The 119Sn Mössbauer spectrum of C18H48GeSi3Sn [R3] was studied in r2SCAN+rVV10, where its isomer shift against CaSnO3 or SnO2 (Sn) equals 1.53 mm/s, its quadrupole splitting (Sn) equals -0.47 mm/s, its field gradient Vzz (Sn) equals 5.69 ×10²¹ V/m² and its field gradient's asymmetry (Sn) equals 0.00.
KFeH4P4O14 [P-1] was studied in r2SCAN+U+rVV10, where its electron density of states mass equals 26 m_e, its effective density of conduction states at 300 K equals 3.3e+21 per cm³, its distance to the next conduction band of its spin equals 0.03 eV, its hole mass equals 39 m_e, its hole mass within layers equals 48 m_e and its hole density of states mass equals 12 m_e.
Within DFT-r2SCAN, gallium niobium oxide (GaNbO4) [C2/m] (at T = 300 K) is found to have a lattice thermal conductivity of 9.3 W/(m K), an isotopically pure lattice thermal conductivity of 9.3 W/(m K), a lattice thermal conductivity in 100 nm grains of 5.4 W/(m K), a lattice thermal diffusivity of 3.7 mm²/s, an isochoric heat capacity of 2.48 MJ/(m³ K) and a heat capacity weighted anharmonic linewidth percent of frequency of 2.3.
Ba3SrSb3 [P213] was studied in r2SCAN+rVV10, where its states at the Fermi level per eV per atom of its element (Ba 5d) equals 0.35, its states at the Fermi level per eV per atom of its element (Sr 4d) equals 0.41, its states at the Fermi level per eV per atom of its element (Sb 5s) equals 0.010 and its states at the Fermi level per eV per atom of its element (Sb 5p) equals 1.81.
Within DFT-r2SCAN, intermetallic Y2Pd2Cu15 [R-3m] is found to have a formation energy of -0.2 eV per atom.
Within DFT-HSE06, copper manganese oxide (Cu2MnO4) [Fddd] is found to have a sizes of the largest moments within atomic spheres (Mn) of 3.37 μB and a sizes of the largest moments within atomic spheres (Cu) of 0.49 μB.
Within DFT-r2SCAN, Ti2MnPdPt2Al2 [P-4m2] is found to have a log moment slope with log volume of 1.71 and a hydrostatic bulk modulus of 159 GPa.
cadmium beryllium selenide (Cd3BeSe4) [P-43m] was studied in r2SCAN with spin–orbit coupling, where its undoped conductivity over relaxation time (900 K) equals 0.00050 ×10¹⁸ per Ω m s.